Simulation summary

| crystal | space group | method | remark | result |
|---|---|---|---|---|
| rhombohedral Cr2 Hf1 N4 V1 | R3m | PBEsol | doubtful | unit cell volume (hexagonal axes) 221.3 Å³; number of atoms in the cell 24; volume per atom 9.219 Å³ |
| La4OsSi | P21/m | r2SCAN | - | unit cell volume (Z = 2) 346.3 Å³ |
| Ta2O5 | Cmmm | SevenNet-l3i5+D3(BJ) (machine-learned potential) | - | unit cell volume 196.2 Å³; number of formula units Z 2; volume per atom 14.01 Å³ |
| orthorhombic As1 Ba1 Mg1 Sb1 Sr1 | Cmc21 | r²SCAN+rVV10 | - | unit cell volume (Z = 4) 663.4 Å³ |
| rhombohedral Ce1 K1 O6 Rb1 Te1 | R3 | r²SCAN+rVV10 | - | unit cell volume (hexagonal axes, Z = 3) 519.9 Å³ |
| cubic Ag1 La2 Nb1 | Fm-3m | r2SCAN | - | unit cell volume 442.1 Å³; number of formula units Z 4; volume per atom 27.63 Å³ |
| CsYGeI6 | P312 | r²SCAN+rVV10 | - | unit cell volume (Z = 1) 435.7 Å³ |
| monoclinic As3 Cu1 Sn2 | Cc | r2SCAN | - | unit cell volume (24 atoms) 613.4 Å³ |
| alpha-V3S | - | r²SCAN+D3(BJ)-ATM | - | unit cell volume (Z = 8) 395.2 Å³ |
| orthorhombic Al2 Co1 Ni2 Ti1 | Amm2 | EAM (force field) | - | unit cell volume (12 atoms) 164.3 Å³ |
| tetragonal Se1 Te1 Zn2 | P-4m2 | PBEsol | - | unit cell volume 100.5 Å³; number of formula units Z 1 |
| tetragonal Cl2 I4 Rb2 Te1 | I4/mmm | r2SCAN | - | unit cell volume 729.4 Å³; number of atoms in the cell 18; volume per atom 40.52 Å³ |
| Sc4ZrRh | P4/mmm | HISS | - | unit cell volume 134.0 Å³; number of atoms in the cell 6 |
| monoclinic Co1 Y8 Zn2 | C2/m | r2SCAN | - | unit cell volume 586.5 Å³; number of formula units Z 2; volume per atom 26.66 Å³ |
| antifluorite Rb2S | Fm-3m | PET-OMat-S (machine-learned potential) | - | unit cell volume 481.2 Å³; number of formula units Z 4; volume per atom 40.10 Å³ |
| hexagonal Al1 Re2 W1 | P63/mmc | r2SCAN | - | unit cell volume (8 atoms) 119.8 Å³ |
| tetragonal Al1 In2 N4 Y1 | I-4m2 | PET-OMAD-S (machine-learned potential) | - | unit cell volume (Z = 2) 194.2 Å³; volume per atom 12.14 Å³ |
| monoclinic Ge1 Nb1 Te6 | Pm | r²SCAN+D4 | - | unit cell volume 231.1 Å³; number of formula units Z 1 |
| rhombohedral Hg1 In1 P1 Se1 | R3m | SOGGA | - | unit cell volume (hexagonal axes) 319.6 Å³; number of formula units Z 3; volume per atom 26.64 Å³ |
| rhombohedral In1 La1 O3 | R-3c | revPBE | - | unit cell volume (hexagonal axes) 448.7 Å³; number of atoms in the cell 30 |
| orthorhombic Ge2 Ra3 Se1 Si2 | Pnma | r²SCAN+rVV10 | - | unit cell volume 1078 Å³; number of formula units Z 4 |
| trigonal O9 Sb2 Sr3 Zn1 | P-3m1 | r2SCAN | - | unit cell volume 192.3 Å³; number of atoms in the cell 15 |
| hexagonal Au1 Ba1 Sb1 | P-6m2 | r²SCAN+rVV10 | - | unit cell volume (Z = 1) 92.34 Å³; volume per atom 30.78 Å³ |
| YCdCu | I4mm | HSE06 | - | unit cell volume (6 atoms) 127.3 Å³ |
| NiTaTe5 | Cmcm | r²SCAN+rVV10 | - | unit cell volume 747.6 Å³; number of atoms in the cell 28; volume per atom 26.70 Å³ |
| monoclinic As1 La6 P2 Sb3 | C2/m | PET-MAD-S 1.6 (machine-learned potential) | - | unit cell volume (Z = 2) 752.7 Å³ |
| Ag5Au | Pmmm | GAM | - | unit cell volume (Z = 1) 115.1 Å³; volume per atom 19.19 Å³ |
| tetragonal Au2 Lu1 | I4/mmm | SCAN | - | unit cell volume (6 atoms) 115.7 Å³ |
| Sn6Si3Ge | Imm2 | r2SCAN | - | unit cell volume 578.7 Å³; number of atoms in the cell 20 |
| rhombohedral Ga1 In2 N4 Sc1 | R-3m | PBEsol | - | unit cell volume (hexagonal axes) 274.9 Å³; number of formula units Z 3; volume per atom 11.45 Å³ |
| rhombohedral B1 Ca1 Cl1 N2 Sr1 | R3m | r2SCAN | - | unit cell volume (hexagonal axes, 18 atoms) 344.0 Å³ |
| elpasolite Rb2NaInF6 | - | r2SCAN | - | unit cell volume 648.8 Å³; number of atoms in the cell 40 |